Crystal  Space group  Functional  Result
cubic MoOsTa₂  Fm3̄m, cubic  r2SCAN meta-GGA  volume of the unit cell 259.4 Å³; number of formula units Z 4; volume per atom 16.21 Å³
Al4Se3S2  C2/m  r2SCAN meta-GGA  volume of the unit cell 352.6 Å³; number of atoms in the cell 18
chalcopyrite silver gallium disulfide  -  DFT (PBEsol)  volume of the unit cell (Z = 4) 335.3 Å³
trigonal C₅Si₂TiV₂  P3m1, trigonal  PET-OMat-S (machine-learned potential)  volume of the unit cell 115.0 Å³; number of formula units Z 1
monoclinic Ge₄SSe₄Sn  Cm, monoclinic  DFT (PBEsol)  volume of the unit cell 445.0 Å³; number of formula units Z 2
orthorhombic disilicon dinitride oxide  Cmc2₁, orthorhombic  r2SCAN meta-GGA  volume of the unit cell (Z = 4) 237.4 Å³
monoclinic zirconium(IV) oxide  C2/m, monoclinic  DFT-LDA  volume of the unit cell (Z = 8) 347.1 Å³
cubic CuSe₄Zn₃  P4̄3m, cubic  r2SCAN meta-GGA  volume of the unit cell (8 atoms) 176.6 Å³
tetragonal In₂Mg₃Zn  P4/mmm, tetragonal  DFT (PBEsol)  volume of the unit cell 124.7 Å³; number of formula units Z 1
tetragonal Cr₆MoNb  P4/mmm, tetragonal  r2SCAN meta-GGA  volume of the unit cell 101.1 Å³; number of atoms in the cell 8; volume per atom 12.64 Å³
monoclinic MoO₇Ta₂  C2/c, monoclinic  r2SCAN+U+rVV10  volume of the unit cell 469.2 Å³; number of formula units Z 4
tetragonal Cd₂Hg  I4/mmm, tetragonal  r2SCAN meta-GGA  volume of the unit cell (Z = 2) 136.9 Å³
orthorhombic Cd₂HgMg₂Se₅  Imm2, orthorhombic  vdW-DF3-opt2  volume of the unit cell (20 atoms) 561.6 Å³
chalcopyrite BCuSe₂  -  r2SCAN meta-GGA  volume of the unit cell 270.5 Å³; number of formula units Z 4; volume per atom 16.91 Å³
stannite Cu2HgSnSe4  I-42m  DFT (PBEsol)  volume of the unit cell (Z = 2) 386.2 Å³
orthorhombic Cr₅O₁₂  Pbcn, orthorhombic  r2SCAN+U  volume of the unit cell 808.5 Å³; number of formula units Z 4
monoclinic C₃Si₅  Cm, monoclinic  Tersoff (force field)  volume of the unit cell (16 atoms) 199.2 Å³
TaGa3  I4/mmm  PET-OMAD-S (machine-learned potential)  volume of the unit cell 123.2 Å³; number of atoms in the cell 8
Bi2YS4Cl  C2/m  vdW-DF-cx  volume of the unit cell 383.6 Å³; number of formula units Z 2
tetragonal PdSc₂Zr  P4/mmm, tetragonal  DFT (PBEsol)  volume of the unit cell 79.70 Å³; number of formula units Z 1
KIr4Sb12  Im-3  r2SCAN+rVV10  volume of the unit cell (34 atoms) 820.4 Å³
orthorhombic Co₃Ge₅Tb₂  Ibam, orthorhombic  r2SCAN meta-GGA  volume of the unit cell 644.4 Å³; number of formula units Z 4; volume per atom 16.11 Å³
CGaZr₂ MAX phase  -  r2SCAN meta-GGA  volume of the unit cell (8 atoms) 136.1 Å³
monoclinic GeS₃Si  P2₁/c, monoclinic  r2SCAN+rVV10  volume of the unit cell (Z = 4) 463.8 Å³